Zn(OH)F (Pnma), p-type carriers by HSE06+SOC -> Seebeck coefficient at room temperature and a carrier concentration of 1e+18 cm⁻³ 643 μV K⁻¹, Seebeck coefficient at room temperature and a carrier concentration of 1e+19 cm⁻³ 446 μV K⁻¹, Seebeck coefficient at room temperature and a carrier concentration of 1e+20 cm⁻³ 253 μV K⁻¹, Seebeck coefficient at room temperature and a carrier concentration of 1e+21 cm⁻³ 90 μV K⁻¹
BaB6 (Pm-3m), p-type carriers by r2SCAN+SOC (remark: The undoped crystal's own electrons and holes change the coefficient by 10 μV/K or more up to 10¹⁹ per cm³ at 300 K, up to 10²⁰ at 600 K and up to 10²⁰ at 900 K, and the second set's often at heavier doping and lower temperature too. Those values, of which some even have their sign reversed, hang on the gap, and on giving electrons and holes the same relaxation time. r2SCAN usually makes a gap too narrow. HSE06 gives these bands a gap of 0.40 eV) -> Seebeck coefficient at room temperature and a carrier concentration of 1e+18 cm⁻³ 18 μV K⁻¹, Seebeck coefficient at room temperature and a carrier concentration of 1e+19 cm⁻³ 106 μV K⁻¹, Seebeck coefficient at room temperature and a carrier concentration of 1e+20 cm⁻³ 128 μV K⁻¹, Seebeck coefficient at room temperature and a carrier concentration of 1e+21 cm⁻³ 47 μV K⁻¹
CaThBr6 (Pmma), p-type carriers by HSE06+SOC -> Seebeck coefficient at room temperature and a carrier concentration of 1e+18 cm⁻³ 521 μV K⁻¹, Seebeck coefficient at room temperature and a carrier concentration of 1e+19 cm⁻³ 325 μV K⁻¹, Seebeck coefficient at room temperature and a carrier concentration of 1e+20 cm⁻³ 146 μV K⁻¹, Seebeck coefficient at room temperature and a carrier concentration of 1e+21 cm⁻³ 33 μV K⁻¹
Hg4Te3Se (Pmn21), mobile electrons by r2SCAN+SOC (remark: The undoped crystal's own electrons and holes change the coefficient by 10 μV/K or more up to 10¹⁸ per cm³ at 300 K, up to 10¹⁹ at 600 K and up to 10¹⁹ at 900 K, and the second set's often at heavier doping and lower temperature too. Those values hang on the gap, and on giving electrons and holes the same relaxation time. r2SCAN usually makes a gap too narrow. HSE06 gives these bands no gap) -> Seebeck coefficient at room temperature and a carrier concentration of 1e+18 cm⁻³ -93 μV K⁻¹, Seebeck coefficient at room temperature and a carrier concentration of 1e+19 cm⁻³ -72 μV K⁻¹, Seebeck coefficient at room temperature and a carrier concentration of 1e+20 cm⁻³ -21 μV K⁻¹
BaCa2(CO3)2F2 (Cmcm), electrons by HSE06+SOC -> Seebeck coefficient at room temperature and a carrier concentration of 1e+18 cm⁻³ -588 μV K⁻¹, Seebeck coefficient at room temperature and a carrier concentration of 1e+19 cm⁻³ -392 μV K⁻¹, Seebeck coefficient at room temperature and a carrier concentration of 1e+20 cm⁻³ -206 μV K⁻¹, Seebeck coefficient at room temperature and a carrier concentration of 1e+21 cm⁻³ -61 μV K⁻¹
Ba2MgSi2O7 (P-421m), electrons by r2SCAN+SOC -> Seebeck coefficient at room temperature and a carrier concentration of 1e+18 cm⁻³ -401 μV K⁻¹, Seebeck coefficient at room temperature and a carrier concentration of 1e+19 cm⁻³ -210 μV K⁻¹, Seebeck coefficient at room temperature and a carrier concentration of 1e+20 cm⁻³ -66 μV K⁻¹
Be2(BO3)F (R-3c), mobile electrons by HSE06+SOC -> Seebeck coefficient at room temperature and a carrier concentration of 1e+18 cm⁻³ -432 μV K⁻¹, Seebeck coefficient at room temperature and a carrier concentration of 1e+19 cm⁻³ -239 μV K⁻¹, Seebeck coefficient at room temperature and a carrier concentration of 1e+20 cm⁻³ -83 μV K⁻¹
Cd4OF6 (P42/nmc), mobile electrons by r2SCAN+SOC -> Seebeck coefficient at room temperature and a carrier concentration of 1e+18 cm⁻³ -366 μV K⁻¹, Seebeck coefficient at room temperature and a carrier concentration of 1e+19 cm⁻³ -179 μV K⁻¹, Seebeck coefficient at room temperature and a carrier concentration of 1e+20 cm⁻³ -52 μV K⁻¹
In4AsP3 (Amm2), mobile electrons by HSE06+SOC -> Seebeck coefficient at room temperature and a carrier concentration of 1e+18 cm⁻³ -170 μV K⁻¹, Seebeck coefficient at room temperature and a carrier concentration of 1e+19 cm⁻³ -52 μV K⁻¹
Bi4Te3S3 (R3m), mobile electrons by r2SCAN+SOC (remark: The undoped crystal's own electrons and holes change the coefficient by 10 μV/K or more up to 10¹⁹ per cm³ at 300 K, up to 10²⁰ at 600 K and up to 10²⁰ at 900 K, and the second set's often at heavier doping and lower temperature too. Those values, of which some even have their sign reversed, hang on the gap, and on giving electrons and holes the same relaxation time. r2SCAN usually makes a gap too narrow. HSE06 gives these bands a gap of 0.03 eV) -> Seebeck coefficient at room temperature and a carrier concentration of 1e+19 cm⁻³ -80 μV K⁻¹, Seebeck coefficient at room temperature and a carrier concentration of 1e+20 cm⁻³ -50 μV K⁻¹
Bi3InO7 (C2221), holes by r2SCAN+SOC (remark: The undoped crystal's own electrons and holes change the coefficient by 10 μV/K or more up to 10¹⁹ per cm³ at 300 K, up to 10²⁰ at 600 K and up to 10²¹ at 900 K, and the second set's often at heavier doping and lower temperature too. Those values, of which some even have their sign reversed, hang on the gap, and on giving electrons and holes the same relaxation time. r2SCAN usually makes a gap too narrow. HSE06 gives these bands a gap of 0.39 eV) -> Seebeck coefficient at room temperature and a carrier concentration of 1e+18 cm⁻³ -90 μV K⁻¹, Seebeck coefficient at room temperature and a carrier concentration of 1e+19 cm⁻³ 346 μV K⁻¹, Seebeck coefficient at room temperature and a carrier concentration of 1e+20 cm⁻³ 354 μV K⁻¹, Seebeck coefficient at room temperature and a carrier concentration of 1e+21 cm⁻³ 165 μV K⁻¹
Na3AlF6 (Immm), electrons by r2SCAN+SOC -> Seebeck coefficient at room temperature and a carrier concentration of 1e+18 cm⁻³ -426 μV K⁻¹, Seebeck coefficient at room temperature and a carrier concentration of 1e+19 cm⁻³ -233 μV K⁻¹, Seebeck coefficient at room temperature and a carrier concentration of 1e+20 cm⁻³ -79 μV K⁻¹